Calculated properties

Crystal & Symmetry & Theory & Result \\
\hline
Sc$_{8}$CAs$_{3}$Se$_{3}$ & R$\bar{3}$m, no. 166 & r²SCAN & electric field gradient V$_{zz}$ at C -0.10 ×10²¹ V/m²; asymmetry parameter of the electric field gradient at C 0.00; electric field gradient V$_{zz}$ at As -1.82 ×10²¹ V/m²; asymmetry parameter of the electric field gradient at As 0.95; unsigned quadrupole coupling constant (QCC) of As 13.7 MHz; highest NQR transition frequency for As 7.79 MHz \\
Al$_{3}$La$_{4}$Si & Pmm2, no. 25 & r²SCAN & electric field gradient V$_{zz}$ at Si 1.36 ×10²¹ V/m²; asymmetry parameter of the electric field gradient at Si 0.76 \\
Pt$_{3}$Rh$_{4}$Ru$_{2}$ & C2/m, no. 12 & r²SCAN & electric field gradient V$_{zz}$ at Ru 1.21 ×10²¹ V/m²; asymmetry parameter of the electric field gradient at Ru 0.48; unsigned quadrupole coupling constant (QCC) of Ru 13.4 MHz; highest NQR transition frequency for Ru 3.87 MHz \\
MgAg3 & I4/mmm & r²SCAN & electric field gradient V$_{zz}$ at Mg 0.09 ×10²¹ V/m²; asymmetry parameter of the electric field gradient at Mg 0.00; unsigned quadrupole coupling constant (QCC) of Mg 0.412 MHz; highest NQR transition frequency for Mg 0.124 MHz \\
AuRhRu$_{2}$La$_{6}$ & R3, no. 146 & r²SCAN & electric field gradient V$_{zz}$ at Rh -6.00 ×10²¹ V/m²; asymmetry parameter of the electric field gradient at Rh 0.00 \\
InPd$_{4}$Ta & C2/m, no. 12 & r²SCAN & electric field gradient V$_{zz}$ at Ta -4.99 ×10²¹ V/m²; asymmetry parameter of the electric field gradient at Ta 0.77; unsigned quadrupole coupling constant (QCC) of Ta 382 MHz; highest NQR transition frequency for Ta 76.7 MHz; electric field gradient V$_{zz}$ at In 5.86 ×10²¹ V/m²; asymmetry parameter of the electric field gradient at In 0.27 \\
Pt$_{2}$LaAs$_{2}$ & P4/nmm, no. 129 & r²SCAN & electric field gradient V$_{zz}$ at La -3.02 ×10²¹ V/m²; asymmetry parameter of the electric field gradient at La 0.00; unsigned quadrupole coupling constant (QCC) of La 15.0 MHz; highest NQR transition frequency for La 3.22 MHz \\
Ta$_{6}$CrC$_{3}$S$_{6}$ & C2/m, no. 12 & r²SCAN & electric field gradient V$_{zz}$ at Cr -0.65 ×10²¹ V/m²; asymmetry parameter of the electric field gradient at Cr 0.46; unsigned quadrupole coupling constant (QCC) of Cr 2.36 MHz; highest NQR transition frequency for Cr 1.22 MHz \\
IrGe & Pnma, no. 62 & r²SCAN & electric field gradient V$_{zz}$ at Ge -7.15 ×10²¹ V/m²; asymmetry parameter of the electric field gradient at Ge 0.48; unsigned quadrupole coupling constant (QCC) of Ge 33.9 MHz; highest NQR transition frequency for Ge 5.54 MHz \\
Ni$_{7}$VAs$_{2}$ & I4/mmm, no. 139 & r²SCAN & electric field gradient V$_{zz}$ at V 1.36 ×10²¹ V/m²; asymmetry parameter of the electric field gradient at V 0.00; unsigned quadrupole coupling constant (QCC) of V 1.71 MHz; highest NQR transition frequency for V 0.367 MHz; electric field gradient V$_{zz}$ at As 0.12 ×10²¹ V/m²; asymmetry parameter of the electric field gradient at As 0.00 \\
Ru$_{2}$Ga$_{2}$Cu$_{3}$CaO$_{12}$ & Pn$\bar{3}$, no. 201 & r2SCAN+U & electric field gradient V$_{zz}$ at Ca 0.00 ×10²¹ V/m²; electric field gradient V$_{zz}$ at Cu -9.63 ×10²¹ V/m²; asymmetry parameter of the electric field gradient at Cu 0.19; unsigned quadrupole coupling constant (QCC) of Cu 51.2 MHz; highest NQR transition frequency for Cu 25.8 MHz; electric field gradient V$_{zz}$ at Ga -0.51 ×10²¹ V/m² \\
Sb$_{2}$I$_{2}$F$_{11}$ & C2, no. 5 & r2SCAN+rVV10 & electric field gradient V$_{zz}$ at Sb 18.4 ×10²¹ V/m²; asymmetry parameter of the electric field gradient at Sb 0.05; unsigned quadrupole coupling constant (QCC) of Sb 242 MHz; highest NQR transition frequency for Sb 72.5 MHz; electric field gradient V$_{zz}$ at I 111 ×10²¹ V/m²; asymmetry parameter of the electric field gradient at I 0.95 \\
AlFeCa$_{2}$PO$_{3}$ & P4/nmm, no. 129 & r²SCAN & electric field gradient V$_{zz}$ at P 1.17 ×10²¹ V/m² \\
Sr3Ga2Sb4 & C2/c & r2SCAN+rVV10 & electric field gradient V$_{zz}$ at Ga 2.13 ×10²¹ V/m²; asymmetry parameter of the electric field gradient at Ga 0.74; unsigned quadrupole coupling constant (QCC) of Ga 8.81 MHz; highest NQR transition frequency for Ga 4.79 MHz \\
NiNa$_{2}$KO$_{2}$ & P2$_{1}$/c, no. 14 & r²SCAN & electric field gradient V$_{zz}$ at K 1.05 ×10²¹ V/m²; asymmetry parameter of the electric field gradient at K 0.42; unsigned quadrupole coupling constant (QCC) of K 1.54 MHz; highest NQR transition frequency for K 0.791 MHz; electric field gradient V$_{zz}$ at Ni 17.0 ×10²¹ V/m²; asymmetry parameter of the electric field gradient at Ni 0.97 \\
Cs$_{8}$I$_{3}$Br$_{5}$ & R$\bar{3}$m, no. 166 & r2SCAN+rVV10 & electric field gradient V$_{zz}$ at I 1.14 ×10²¹ V/m²; asymmetry parameter of the electric field gradient at I 0.90; unsigned quadrupole coupling constant (QCC) of I 18.9 MHz; highest NQR transition frequency for I 5.09 MHz \\
CdMgTl$_{2}$Br$_{6}$ & R$\bar{3}$, no. 148 & r2SCAN+rVV10 & electric field gradient V$_{zz}$ at Cd 1.33 ×10²¹ V/m²; asymmetry parameter of the electric field gradient at Cd 0.00; electric field gradient V$_{zz}$ at Br 19.1 ×10²¹ V/m²; asymmetry parameter of the electric field gradient at Br 0.14; unsigned quadrupole coupling constant (QCC) of Br 142 MHz; highest NQR transition frequency for Br 71.4 MHz \\
Rh$_{2}$Y$_{2}$Sb & Immm, no. 71 & r²SCAN & electric field gradient V$_{zz}$ at Y 5.45 ×10²¹ V/m²; asymmetry parameter of the electric field gradient at Y 0.90; electric field gradient V$_{zz}$ at Rh 12.5 ×10²¹ V/m²; asymmetry parameter of the electric field gradient at Rh 0.28; electric field gradient V$_{zz}$ at Sb 9.02 ×10²¹ V/m²; asymmetry parameter of the electric field gradient at Sb 0.10 \\
NbK$_{3}$Se$_{4}$ & Pnma, no. 62 & r2SCAN+rVV10 & electric field gradient V$_{zz}$ at Nb -1.29 ×10²¹ V/m²; asymmetry parameter of the electric field gradient at Nb 0.82; unsigned quadrupole coupling constant (QCC) of Nb 9.96 MHz; highest NQR transition frequency for Nb 1.57 MHz \\
Au$_{12}$Pd$_{5}$Sr$_{2}$ & R$\bar{3}$m, no. 166 & r²SCAN & electric field gradient V$_{zz}$ at Sr 1.93 ×10²¹ V/m²; asymmetry parameter of the electric field gradient at Sr 0.00; unsigned quadrupole coupling constant (QCC) of Sr 14.2 MHz; highest NQR transition frequency for Sr 2.37 MHz \\
Hf$_{8}$C$_{3}$P$_{2}$N$_{3}$ & P$\bar{3}$m1, no. 164 & r²SCAN & electric field gradient V$_{zz}$ at P 0.32 ×10²¹ V/m²; asymmetry parameter of the electric field gradient at P 0.00 \\
Sr$_{2}$BaF$_{8}$ & Immm, no. 71 & r²SCAN & electric field gradient V$_{zz}$ at Ba -13.2 ×10²¹ V/m²; asymmetry parameter of the electric field gradient at Ba 0.08; unsigned quadrupole coupling constant (QCC) of Ba 75.3 MHz; highest NQR transition frequency for Ba 37.7 MHz; electric field gradient V$_{zz}$ at Sr -3.07 ×10²¹ V/m²; asymmetry parameter of the electric field gradient at Sr 0.19 \\
C$_{13}$H$_{9}$IN$_{2}$O$_{2}$ & P$\bar{1}$, no. 2 & r2SCAN+rVV10 & electric field gradient V$_{zz}$ at I 109 ×10²¹ V/m²; asymmetry parameter of the electric field gradient at I 0.05; unsigned quadrupole coupling constant (QCC) of I 1808 MHz; highest NQR transition frequency for I 542 MHz \\
lithium beryllium silicate (Li$_{2}$BeSiO$_{4}$) & Pc, no. 7 & r²SCAN & electric field gradient V$_{zz}$ at Be -0.024 ×10²¹ V/m²; asymmetry parameter of the electric field gradient at Be 0.96; unsigned quadrupole coupling constant (QCC) of Be 0.030 MHz; highest NQR transition frequency for Be 0.017 MHz; electric field gradient V$_{zz}$ at Si -0.34 ×10²¹ V/m²; asymmetry parameter of the electric field gradient at Si 0.80 \\